formula  functional  result
Ga₀.₅In₀.₅P/In₀.₀₆₂₅Al₀.₉₃₇₅As₀.₆₈₇₅P₀.₃₁₂₅ heterostructure, pseudomorphic on GaAs(001)  HSE06 with spin–orbit coupling  conduction-band offset (In0.0625Al0.9375As0.6875P0.3125 minus Ga0.5In0.5P) -0.120 eV; valence-band offset (Ga0.5In0.5P minus In0.0625Al0.9375As0.6875P0.3125) 0.139 eV; theoretical band gap Eg of Ga0.5In0.5P 1.94 eV; theoretical band gap Eg of In₀.₀₆₂₅Al₀.₉₃₇₅As₀.₆₈₇₅P₀.₃₁₂₅ 1.96 eV
Hg0.0625Mg0.9375Se/CdS0.9375Se0.0625 on InP(001)  HSE06 with spin–orbit coupling  conduction-band offset (CdS₀.₉₃₇₅Se₀.₀₆₂₅ minus Hg₀.₀₆₂₅Mg₀.₉₃₇₅Se) -0.983 eV; valence-band offset (Hg₀.₀₆₂₅Mg₀.₉₃₇₅Se minus CdS₀.₉₃₇₅Se₀.₀₆₂₅) -0.114 eV; theoretical band gap Eg of Hg₀.₀₆₂₅Mg₀.₉₃₇₅Se 3.130 eV; theoretical band gap Eg of CdS₀.₉₃₇₅Se₀.₀₆₂₅ 2.033 eV
Ge₀.₀₆₂₅Si₀.₉₃₇₅/Ge₀.₄₀₆₂₅Si₀.₅₉₃₇₅ heterostructure, pseudomorphic on Si₀.₆₂₅Ge₀.₃₇₅(001)  HSE06 with spin–orbit coupling  conduction-band offset (Ge0.40625Si0.59375 minus Ge0.0625Si0.9375) 0.301 eV; valence-band offset (Ge0.0625Si0.9375 minus Ge0.40625Si0.59375) -0.210 eV; theoretical band gap Eg of Ge0.0625Si0.9375 0.892 eV; theoretical band gap Eg of Ge0.40625Si0.59375 0.984 eV
ZnTe₀.₁₂₅S₀.₈₇₅/Mg₀.₄₃₇₅Zn₀.₅₆₂₅S heterostructure, pseudomorphic on Zn₀.₇₅Mg₀.₂₅S(001)  HSE06 with spin–orbit coupling  conduction-band offset (Mg0.4375Zn0.5625S minus ZnTe0.125S0.875) 0.186 eV; valence-band offset (ZnTe0.125S0.875 minus Mg0.4375Zn0.5625S) 0.988 eV; theoretical band gap Eg of ZnTe0.125S0.875 2.619 eV; theoretical band gap Eg of Mg0.4375Zn0.5625S 3.794 eV
Al0.125Ga0.875As/In0.125Ga0.875As0.5P0.5 on GaAs(001)  HSE06 with spin–orbit coupling  conduction-band offset (In₀.₁₂₅Ga₀.₈₇₅As₀.₅P₀.₅ minus Al₀.₁₂₅Ga₀.₈₇₅As) 0.0726 eV; valence-band offset (Al₀.₁₂₅Ga₀.₈₇₅As minus In₀.₁₂₅Ga₀.₈₇₅As₀.₅P₀.₅) 0.0967 eV; theoretical band gap Eg of Al₀.₁₂₅Ga₀.₈₇₅As 1.44 eV; theoretical band gap Eg of In₀.₁₂₅Ga₀.₈₇₅As₀.₅P₀.₅ 1.61 eV
Cd₀.₃₇₅Hg₀.₆₂₅S/CdTe₀.₀₆₂₅S₀.₉₃₇₅ heterostructure, pseudomorphic on InP(001)  HSE06 with spin–orbit coupling  conduction-band offset (CdTe0.0625S0.9375 minus Cd0.375Hg0.625S) 0.728 eV; valence-band offset (Cd0.375Hg0.625S minus CdTe0.0625S0.9375) 0.136 eV; theoretical band gap Eg of Cd0.375Hg0.625S 0.926 eV; theoretical band gap Eg of CdTe0.0625S0.9375 1.790 eV
Sn₀.₀₃₁₂₅Si₀.₉₆₈₇₅/Ge₀.₂₁₈₇₅Si₀.₇₈₁₂₅ heterostructure, pseudomorphic on Si₀.₅Ge₀.₅(001)  HSE06 with spin–orbit coupling  conduction-band offset (Ge0.21875Si0.78125 minus Sn0.03125Si0.96875) 0.110 eV; valence-band offset (Sn0.03125Si0.96875 minus Ge0.21875Si0.78125) -0.0636 eV; theoretical band gap Eg of Sn0.03125Si0.96875 0.824 eV; theoretical band gap Eg of Ge0.21875Si0.78125 0.870 eV
InP₀.₈₁₂₅As₀.₁₈₇₅/In₀.₄₃₇₅Al₀.₅Ga₀.₀₆₂₅As heterostructure, pseudomorphic on InP(001)  HSE06 with spin–orbit coupling  conduction-band offset (In0.4375Al0.5Ga0.0625As minus InP0.8125As0.1875) 0.305 eV; valence-band offset (InP0.8125As0.1875 minus In0.4375Al0.5Ga0.0625As) -0.076 eV; theoretical band gap Eg of InP0.8125As0.1875 1.166 eV; theoretical band gap Eg of In₀.₄₃₇₅Al₀.₅Ga₀.₀₆₂₅As 1.396 eV